Computed values

formula & symmetry & functional & remark & total magnetic moment [μB per formula unit] \\
\hline
tetragonal Zr$_{5}$Al$_{2}$Sb & I4/mcm, no. 140 & r²SCAN & - & 0.00 \\
hexagonal Rb$_{4}$Au$_{6}$Se$_{3}$S$_{2}$ & P$\bar{6}$2c, no. 190 & r²SCAN+rVV10 & - & 0.00 \\
tetragonal Zn$_{19}$Ta$_{14}$Te$_{18}$S$_{4}$ & P$\bar{4}$m2, no. 115 & r²SCAN & - & 0.00 \\
tetragonal In$_{3}$GaSb$_{4}$ & I$\bar{4}$2m, no. 121 & r²SCAN+rVV10 & - & 0.00 \\
A15 Nb3Sn & Pm-3n & PBE0 & - & 0.00 \\
orthorhombic TbTeI & Pmmn, no. 59 & rev-vdW-DF2 & 4f moments left out & 0.00 \\
tetragonal Sc$_{2}$Au$_{2}$InSn & P$\bar{4}$m2, no. 115 & r²SCAN & - & 0.00 \\
MgCu2Ga & Fm-3m & r²SCAN & - & 0.00 \\